formula, symmetry, method, result
Al2Ga2SbAs3, "Cmm2, #35", LDA, cell volume V 378.7 Å³; number of atoms in the cell 16
Li4Ag8ZnGa3, "Pm-3m, #221", SevenNet-0 (machine-learned potential), volume of the unit cell 259.4 Å³; number of atoms in the cell 16
Ag16Hg8PtGe7O32, P1, r2SCAN, cell volume V 941.4 Å³; number of atoms in the cell 64; volume per atom 14.71 Å³
Rh2Cu3, "I4/mmm, #139", r2SCAN, conventional cell volume 125.7 Å³; number of formula units Z 2
CaLa2Ag4Al7, "Immm, #71", r2SCAN, volume of the conventional unit cell 584.6 Å³; number of formula units Z 2
CaSSe4, "Cmcm, #63", PBEsol, unit-cell volume (Z = 4) 680.5 Å³
Be4SeF6, F-43m, r2SCAN+rVV10, volume of the conventional unit cell 695.2 Å³; number of formula units Z 4
Pd3Ni3Ag2AuIn6, "R3, #146", HSE06, "unit cell volume (hexagonal axes, Z = 3) 816.8 Å³"